First-principles data

* orthorhombic CaB$_2$C$_4$ (space group No. 38): r²SCAN+rVV10 unit cell volume (Z = 2) 157.6 Å³, volume per atom 11.26 Å³
* tetragonal LaCuAuSn$_2$ (space group No. 119): r²SCAN+SOC unit cell volume (10 atoms) 231.7 Å³
* orthorhombic CuHg$_2$GaS$_4$ (space group No. 42): r2SCAN cell volume 707.4 Å³, number of atoms in the cell 32
* Y3GaO (space group Pnma): r2SCAN volume of the unit cell 421.2 Å³, number of atoms in the cell 20
* monoclinic SrAg$_3$In$_9$ (space group No. 12): r2SCAN conventional cell volume 631.0 Å³, number of atoms in the cell 26, volume per atom 24.27 Å³
* triclinic C$_5$H$_6$N$_3$Br (space group No. 2): r²SCAN+rVV10 unit cell volume 321.9 Å³, number of atoms in the cell 30
* orthorhombic Ge$_2$SeS$_3$ (space group No. 26): PBEsol unit cell volume 235.6 Å³, number of formula units Z 2
* tetragonal CoNi$_9$Zn$_2$ (space group No. 123): r2SCAN unit-cell volume (12 atoms) 130.6 Å³
* cubic Zn$_4$SSe$_3$ (space group No. 215): Stillinger-Weber (force field) unit cell volume 176.7 Å³, number of formula units Z 1
* orthorhombic TiHfMoC$_3$ (space group No. 44): r2SCAN cell volume 130.9 Å³, number of formula units Z 2, volume per atom 10.90 Å³
* rhombohedral CrB$_3$ (space group No. 166): rSCAN conventional cell volume (hexagonal axes, 24 atoms) 188.9 Å³
* zircon (ZrSiO$_4$): SevenNet-0 (machine-learned potential) cell volume V (24 atoms) 271.8 Å³